| formula | symmetry | case | functional | remark | result |
|---|---|---|---|---|---|
| Sr₃WN₄ | Pmn2₁ | Nᵢ center | r2SCAN with HSE06 band edges | further charges may be stable | zero-phonon line for hole capture in charge state -1 1.85 eV; lattice relaxation energy for hole capture by the -1 charge state 0.81 eV; average phonon energy for hole capture in charge state -1 67 meV; Huang–Rhys factor (lower bound) for hole capture in the -1 charge state 12.1; classical NMP hole-capture barrier (initial charge state -1) 0.34 eV; Eem (radiative h⁺ capture, initial charge -1) 1.05 eV |
| Ge₂N₂O | Cmc2₁ | +1% uniaxial strain along [010] | PBEsol+D3(BJ) | - | calculated smallest direct gap 2.954 eV |